Simulation summary

Q: What does DFT (r2SCAN) give for tetragonal Al5MnY in P4/mmm?
A: The highest spin moment in any atom-centred sphere is 2.66 μ_B.

Q: What does DFT (r2SCAN) give for orthorhombic MnOSSr in Cmc2_1?
A: The highest spin moment in any atom-centred sphere is 3.73 μ_B and the relative energy of the lowest-lying non-altermagnetic spin structure (lowest altermagnet taken as zero) is -47 meV per magnetic atom.

Q: What does DFT (r2SCAN) give for Ti2MnPt2CuGa2 in P-4m2?
A: The highest spin moment in any atom-centred sphere is 3.53 μ_B.

Q: What does DFT (r2SCAN) give for La3Co2Ga9 in Immm?
A: The highest spin moment in any atom-centred sphere is 1.51 μ_B.

Task: estimate the DFT (r2SCAN) result for tetragonal As2CaFeRu in I-4m2.
Answer: highest spin moment in any atom-centred sphere 2.76 μ_B

Q: What does DFT (r2SCAN) give for monoclinic Mo2S4V in C2/m?
A: The highest spin moment in any atom-centred sphere is 2.12 μ_B.

Task: estimate the r²SCAN+U result for trigonal Al2Ba3MoO8 in P-3m1.
Answer: highest spin moment in any atom-centred sphere 1.14 μ_B

Task: estimate the r²SCAN+U result for orthorhombic F6FrNiTl in Imma.
Answer: highest spin moment in any atom-centred sphere 1.73 μ_B, mean spin splitting ⟨ΔEs⟩ of the filled bands (topmost 1 eV) 0.017 eV, mean spin-splitting energy over the first 1 eV of the unoccupied bands 0.027 eV and relative energy of the lowest-lying non-altermagnetic spin structure (lowest altermagnet taken as zero) 0.8 meV per magnetic atom

Q: What does DFT (r2SCAN) give for tetragonal CaCoCuGe2 in I-4m2?
A: The highest spin moment in any atom-centred sphere is 1.52 μ_B.

Task: estimate the r²SCAN+U result for monoclinic CdFeO8S2 in C2/m.
Answer: highest spin moment in any atom-centred sphere 3.46 μ_B

Q: What does DFT (r2SCAN) give for orthorhombic Ga2VZr in Pnma?
A: The highest spin moment in any atom-centred sphere is 1.37 μ_B.

Task: estimate the r²SCAN+U result for triclinic F6FeLiYb in P-1.
Answer: highest spin moment in any atom-centred sphere 3.64 μ_B and relative energy of the lowest-lying non-altermagnetic spin structure (lowest altermagnet taken as zero) -5.5 meV per magnetic atom

Task: estimate the DFT (r2SCAN) result for tetragonal MnRu5Sc4 in P4/mmm.
Answer: highest spin moment in any atom-centred sphere 3.39 μ_B

Q: What does r²SCAN+U give for CaCuMg14O16 in Pmmm?
A: The highest spin moment in any atom-centred sphere is 0.70 μ_B.

Task: estimate the DFT (r2SCAN) result for tetragonal Fe2GaNb in P4/mmm.
Answer: highest spin moment in any atom-centred sphere 2.30 μ_B and relative energy of the lowest-lying non-altermagnetic spin structure (lowest altermagnet taken as zero) -109 meV per magnetic atom

Task: estimate the DFT (r2SCAN) result for HfMn6Ga6 in Imm2.
Answer: highest spin moment in any atom-centred sphere 3.22 μ_B and relative energy of the lowest-lying non-altermagnetic spin structure (lowest altermagnet taken as zero) -52 meV per magnetic atom

Task: estimate the DFT (r2SCAN) result for tetragonal FeIr9V2 in P4/mmm.
Answer: highest spin moment in any atom-centred sphere 3.35 μ_B

Task: estimate the DFT (r2SCAN) result for tetragonal InRh5V4 in P4/mmm.
Answer: highest spin moment in any atom-centred sphere 1.06 μ_B

Task: estimate the r²SCAN+U+rVV10 result for CsPb2MnCl8 in P-1.
Answer: highest spin moment in any atom-centred sphere 3.76 μ_B

Task: estimate the DFT (r2SCAN) result for monoclinic Mn9ScZr2 in C2.
Answer: highest spin moment in any atom-centred sphere 3.57 μ_B

Task: estimate the r²SCAN+U result for Sr3Mn2VO9 in P2/c.
Answer: highest spin moment in any atom-centred sphere 2.98 μ_B

Task: estimate the r²SCAN+U result for tetragonal CuF6Tl3 in I4/mmm.
Answer: highest spin moment in any atom-centred sphere 0.74 μ_B

Q: What does DFT (r2SCAN) give for orthorhombic Ba4InIrO8 in Cmmm?
A: The highest spin moment in any atom-centred sphere is 0.83 μ_B.

Q: What does DFT (r2SCAN) give for trigonal CSc2Y2 in P-3m1?
A: The highest spin moment in any atom-centred sphere is 0.18 μ_B.

Q: What does r²SCAN+rVV10 give for orthorhombic BiLiS4U in Imma?
A: The highest spin moment in any atom-centred sphere is 1.91 μ_B.

Q: What does r²SCAN+U give for monoclinic CrMgO6Si2 in C2/c?
A: The highest spin moment in any atom-centred sphere is 3.13 μ_B.

Task: estimate the r²SCAN+U result for cubic NiO6Sr2Te in Fm-3m.
Answer: highest spin moment in any atom-centred sphere 1.70 μ_B

Task: estimate the DFT (r2SCAN) result for tetragonal O2PtRb2 in I4/mmm.
Answer: highest spin moment in any atom-centred sphere 0.70 μ_B

Task: estimate the DFT (r2SCAN) result for tetragonal CuGdOTe in P4/nmm.
Answer: highest spin moment in any atom-centred sphere 6.85 μ_B

Task: estimate the DFT (r2SCAN) result for NbCr2Pt8 in Immm.
Answer: highest spin moment in any atom-centred sphere 2.98 μ_B

Task: estimate the r²SCAN+U+rVV10 result for K2Tl2MnCl6 in C2/m.
Answer: highest spin moment in any atom-centred sphere 4.52 μ_B

Task: estimate the DFT (r2SCAN) result for SrMnRhGe2 in I-4m2.
Answer: highest spin moment in any atom-centred sphere 3.50 μ_B